DFT results

With r²SCAN, we obtain for Mn4AlSnGe (manganese aluminum tin germanide) (P4/nmm) a net magnetic moment μ of 0.0 μ_B/atom.
With r2SCAN+rVV10, we obtain for cubic NiAl(110) grown on stannite-type Cu2CdSnTe4(001) a shortest interatomic distance across the interface of 2.44 Å and an interface dipole Δ of 0.16 eV.
With Boltzmann equation in PET-MAD, on a structure that the potential relaxed and DFT didn't, we obtain for AgZn2ScO4 (silver zinc scandium oxide) (P-3m1) (temperature: 300) an isotropic average of the lattice thermal conductivity κ_l at 300 K from MLP-based BTE calculations of 17.35 W/m·K, a lattice thermal conductivity (LTC) along the highest-LTC direction, MLFF-based BTE, 300 K of 20.59 W/m·K, a κ_L along the lowest-κ direction at 300 K (MLIP, BTE) of 10.88 W/m·K, a κ_L,max/κ_L,min at 300 K (MLIP, BTE) of 1.89, a κ_L,avg (300 K, isotopically pure, BTE, MLIP) of 18.25 W/m·K and a mean ratio of phonon linewidth to phonon frequency at 300 K from the Boltzmann equation with MLIP force constants of 1.55 %.
With r²SCAN, we obtain for SrGeOS2 (P212121) (remark: signs depend on the cell's orientation) a r63 (electronic contribution) of 0.21 pm/V, a r41 (electronic contribution) of 0.19 pm/V and a r52 (electronic contribution) of 0.21 pm/V.
Calculations on Fe2Co2Cu5Au3 (Cm) with PET-OMat-S (machine-learned potential) yield a VRH shear modulus G of 41.21 GPa, a Hill-averaged Young's modulus of 112.9 GPa, a VRH Poisson's ratio of 0.369, a longitudinal acoustic velocity (polycrystalline average) of 4.116 km/s, a polycrystalline shear wave velocity of 1.872 km/s and an elastic-constant Debye temperature T_D of 264.6 K.
With r²SCAN, we obtain for EuAuAs (europium gold arsenide) (P63/mmc) (remark: doubtful: it includes the strain energy of another functional's geometry) a ΔH_f of -1.1 eV atom⁻¹.
Calculations on La6Sb3Se2S (C2/m) (+3% uniaxial strain along [010]) with GGA-PBEsol (remark: without LO-TO splitting) yield a top zone-centre optical mode of 199 cm⁻¹.
Calculations on intermetallic Sc3CoRu2Ga3 (P-62m) with r²SCAN (remark: metallic, and in good metals electrons carry most of the heat) yield a ratio of bulk modulus to shear modulus of 3.23, a longitudinal sound velocity of 5.16 km/s, a S-wave velocity V_S of 2.41 km/s, a v_m of 2.72 km/s, a Debye characteristic temperature of 321 K and a glass limit of κ_lat of 0.87 W/m·K.
With r²SCAN, we obtain for AlV2O4 (aluminum vanadium oxide) (I41/amd) a mean local plus induced spin moment per V atom of 2.3 μ_B.
With r²SCAN, we obtain for the (213) face of Cu3AsTe4 (I-42m) a surface energy per unit area of 0.3 J m⁻².
With r2SCAN+rVV10, we obtain for PbEu2SnTe4 (lead europium tin telluride) (P4/mmm) a calculated min. direct gap of 0.18 eV and a calculated band gap with SOC of 0.00 eV.
Calculations on BaFe(CO3)2 (P-1) with r2SCAN+U yield a band gap pressure coefficient of -39.2 meV/GPa, a calculated band-gap deformation potential dE_g/d ln V of 2.51 eV, a volume dependence of the magnetic moment, ∂ln m/∂ln V of 0.02 and an incompressibility K of 63.9 GPa.
With r2SCAN shifted to the HSE06 gap, we obtain for NaBa2AgO4 (sodium barium silver oxide) (P4/mmm) a long-wavelength limit of the optical refractive index n_∞ of 2.08, an optical dielectric constant of 4.31, a refractive index at a wavelength of 589 nm of 2.18, a long-wavelength birefringence of 0.286, a birefringence at a wavelength of 589 nm of 0.378 and a lowest photon energy with direct absorption coefficient α_dir ≥ 1 μm⁻¹ of 3.08 eV.
With phonons at Γ and the response to a field (r2SCAN+rVV10), we obtain for Zn4(P2S6)3 (C2/m) an ε_s (AMSET input) of 6.5 and an effective phonon energy for polar optical scattering of 37 meV.
With r²SCAN, we obtain for Ca2CoRhN2 (calcium cobalt rhodium nitride) (Pmmm) an elastic tensor component C11 of 270 GPa, an elastic tensor component C12 of 54.3 GPa, an elastic tensor component C13 of 57.8 GPa, an elastic tensor component C22 of 376 GPa, an elastic tensor component C23 of 65.1 GPa and an elastic tensor component C33 of 116 GPa.
With r²SCAN, we obtain for ZnTeO4 (P2/c) (at 600 K) a frequency below which phonons contribute 50% of κ_L in 100 nm grains of 87 cm⁻¹ and a frequency below which phonons contribute 90% of κ_L in 100 nm grains of 447 cm⁻¹.